At the optB88-vdW level, trigonal Ge3S4Se2 (No. 164) shows a volume of the conventional unit cell of 193.6 Å³, a number of formula units Z of 1 and a volume per atom of 21.51 Å³.
At the mBEEF level, hexagonal Cd4IrAuIn2 (No. 187) shows a volume of the conventional unit cell (8 atoms) of 164.9 Å³.
At the RPBE level, trigonal Mn2BiBr (No. 156) shows a volume of the conventional unit cell (4 atoms) of 106.0 Å³ and a volume per atom of 26.49 Å³.
According to GAM, orthorhombic MnSe (No. 36) has a volume of the conventional unit cell (Z = 4) of 217.3 Å³.
At the DFT-LDA level, Mg5ZnS2Se2Te2 (P1) shows a volume of the conventional unit cell (Z = 1) of 306.3 Å³.
According to rVV10, monoclinic ZrSn3Te8 (No. 10) has a volume of the conventional unit cell of 399.9 Å³, a number of atoms in the cell of 12 and a volume per atom of 33.33 Å³.
According to r²SCAN, monoclinic LiRuF4 (No. 14) has a volume of the conventional unit cell (12 atoms) of 133.6 Å³.
At the HSE level, tetragonal Sc2WO6 (No. 136) shows a volume of the conventional unit cell (18 atoms) of 210.1 Å³.
At the rVV10 level, InGaSb (P63/mmc) shows a volume of the conventional unit cell (6 atoms) of 158.8 Å³.
At the r2SCAN-L level, cubic USi3 (No. 221) shows a volume of the conventional unit cell (Z = 1) of 65.33 Å³.
According to r2SCAN+D4, SbTe2 (C2/m) has a volume of the conventional unit cell of 404.5 Å³, a number of atoms in the cell of 12 and a volume per atom of 33.71 Å³.
According to GGA-PBEsol, theta-TaN has a volume of the conventional unit cell of 21.25 Å³ and a number of atoms in the cell of 2.
According to r2SCAN+rVV10, monoclinic RbTlZn2Cl6 (No. 15) has a volume of the conventional unit cell (40 atoms) of 1038 Å³.
At the PET-OMat-S (machine-learned potential) level, orthorhombic Ti2NbCo (No. 65) shows a volume of the conventional unit cell (8 atoms) of 123.2 Å³.
According to PET-OMAD-S (machine-learned potential), monoclinic In2Al2N3As (No. 8) has a volume of the conventional unit cell (16 atoms) of 244.7 Å³.
According to HSE, Sr3Y2Ge3O12 garnet has a volume of the conventional unit cell of 2254 Å³ and a number of formula units Z of 8.
At the r²SCAN level, tetragonal Bi(BF4)F2 (No. 111) shows a volume of the conventional unit cell of 127.6 Å³ and a number of formula units Z of 1.
According to r2SCAN+rVV10, monoclinic KTlPbO2 (No. 12) has a volume of the conventional unit cell (Z = 4) of 412.6 Å³.
According to r²SCAN, rhombohedral V3Mn4Ga (No. 166) (remark: doubtful) has a volume of the conventional unit cell (hexagonal axes, 24 atoms) of 327.4 Å³.
According to GGA-PBEsol, hexagonal CoPd (No. 187) has a volume of the conventional unit cell (Z = 1) of 25.62 Å³.
According to GGA-PBEsol, hexagonal close-packed Ta has a volume of the conventional unit cell (2 atoms) of 36.26 Å³.
According to GGA-PBE, tetragonal TaAl (No. 123) has a volume of the conventional unit cell of 33.53 Å³ and a number of atoms in the cell of 2.
At the r²SCAN level, monoclinic AuSbO4 (No. 15) shows a volume of the conventional unit cell (Z = 4) of 397.9 Å³.
At the r²SCAN level, La2Pd6As (C2/m) shows a volume of the conventional unit cell (Z = 2) of 343.1 Å³ and a volume per atom of 19.06 Å³.
According to DFT-LDA, orthorhombic Ga3PAs2 (No. 44) has a volume of the conventional unit cell (Z = 2) of 256.0 Å³.
According to HSE06+D3, triclinic Ge20H46N2O2Zn2 (No. 2) has a volume of the conventional unit cell (Z = 1) of 1063 Å³.
At the EAM (force field) level, orthorhombic ZrTaPt8 (No. 65) shows a volume of the conventional unit cell (20 atoms) of 323.9 Å³.
At the r2SCANh level, sphalerite-type CdTe shows a volume of the conventional unit cell (Z = 4) of 281.8 Å³.
At the r2SCAN+rVV10 level, CsCrTe (P4/nmm) shows a volume of the conventional unit cell (6 atoms) of 199.7 Å³ and a volume per atom of 33.28 Å³.
According to GGA-PBEsol, monoclinic YAgSSe (No. 4) has a volume of the conventional unit cell of 177.7 Å³ and a number of formula units Z of 2.
At the r²SCAN level, La2Ga2Se (R-3m) shows a volume of the conventional unit cell (hexagonal axes) of 389.4 Å³ and a number of formula units Z of 3.
At the r²SCAN level, Ga6P5As (Cm) shows a volume of the conventional unit cell of 495.4 Å³ and a number of formula units Z of 2.